First-principles data

[HSE06] amorphous La18.18O63.64Si18.18, F_i center, mean over sites, Fermi level at the valence band's top, against F2 molecules (remark: this method failed its lab check; a learned potential made the glass): E_form for charge state -1 = -0.55 eV
[r²SCAN] amorphous N40O20Si40, Ti_Si center, mean over sites, Fermi level at the valence band's top, against ω-Ti and Si (remark: the same calculation in HSE06 failed its lab check in oxides; a learned potential made the glass): E_form for charge state +1 = -0.05 eV, E_form for charge state 0 = -0.15 eV, E_form for charge state -1 = 2.33 eV, E_form for charge state -2 = 5.71 eV
[HSE06] amorphous O66.67Sn33.33, O_i center, mean over sites, Fermi level at the valence band's top, against O2 molecules (remark: this method failed its lab check; a learned potential made the glass): E_form for charge state +1 = -0.33 eV, E_form for charge state 0 = 1.14 eV, E_form for charge state -1 = 3.52 eV, E_form for charge state -2 = 5.08 eV
[r²SCAN] amorphous O66.67Zr33.33, Cu_i center, mean over sites, Fermi level at the valence band's top, against fcc Cu (remark: the same calculation in HSE06 failed its lab check; a learned potential made the glass): E_form for charge state +3 = -2.93 eV, E_form for charge state +2 = -2.54 eV, E_form for charge state +1 = -1.24 eV, E_form for charge state 0 = 2.42 eV, E_form for charge state -1 = 5.64 eV
[RPA+ on r2SCAN's orbitals] ordered ferroelectric HfZrO4, neutral V_O center (on the site with bonds of Zr 2.03, Hf 2.13, Zr 2.16 Å), net charge 0 (remark: this method missed its lab check): energy of formation taking half the total energy of an isolated O2 molecule as the reference = 6.71 eV
[r²SCAN] amorphous O60Sr20Ti20, Ge_Ti center, mean over sites, Fermi level at the valence band's top, against Ge and ω-Ti (remark: the same calculation in HSE06 failed its lab check; a learned potential made the glass): E_form for charge state +1 = 4.34 eV, E_form for charge state 0 = 4.55 eV, E_form for charge state -1 = 8.00 eV, E_form for charge state -2 = 10.88 eV
[HSE06] amorphous Al40O60, Cl_i center, mean over sites, Fermi level at the valence band's top, against Cl2 molecules (remark: this method failed its lab check; a learned potential made the glass): E_form for charge state +1 = 0.49 eV, E_form for charge state 0 = 2.40 eV, E_form for charge state -1 = 3.65 eV
[r²SCAN] amorphous Ga40O60, H_i center, mean over sites, Fermi level at the valence band's top, against H2 molecules (remark: the same calculation in HSE06 failed its lab check; a learned potential made the glass): E_form for charge state +1 = -2.46 eV, E_form for charge state -1 = 3.40 eV
[r²SCAN] amorphous Al25O62.5Si12.5, Na_i center, mean over sites, Fermi level at the valence band's top, against bcc Na (remark: the same calculation in HSE06 failed its lab check; a learned potential made the glass): E_form for charge state +1 = -4.23 eV, E_form for charge state 0 = 0.13 eV
[r²SCAN] amorphous TeO2, interstitial Na, mean over sites, Fermi level at the valence band's top, against bcc Na (remark: the same calculation in HSE06 failed its lab check; a learned potential made the glass): E_form for charge state +1 = -3.33 eV, E_form for charge state 0 = -0.81 eV
[r²SCAN] amorphous Hf16.67O66.67Si16.67, Nb_Si center, mean over sites, Fermi level at the valence band's top, against bcc Nb and Si (remark: the same calculation in HSE06 failed its lab check; a learned potential made the glass): E_form for charge state +1 = -1.39 eV, E_form for charge state 0 = 1.77 eV, E_form for charge state -1 = 5.63 eV
[r²SCAN] amorphous MgAl2O4, F on O's site, mean over sites, Fermi level at the valence band's top, against F2 molecules and O2 molecules (remark: the same calculation in HSE06 failed its lab check; a learned potential made the glass): E_form for charge state +1 = -2.27 eV, E_form for charge state 0 = 1.96 eV, E_form for charge state -1 = 5.50 eV
[r²SCAN] glassy InGaZnO4, F_{i}, averaged over sites, E_F = E_VBM, relative to F2 molecules (remark: the same calculation in HSE06 failed its lab check; a learned potential made the glass): E_form for charge state 0 = -1.22 eV, E_form for charge state -1 = -0.88 eV
[RPA+ on r2SCAN's orbitals] rock salt CsF, neutral V_F center, net charge 0, unpaired electrons: 1 (remark: not checked against measurements): energy of formation taking half the total energy of an isolated F2 molecule as the reference = 6.27 eV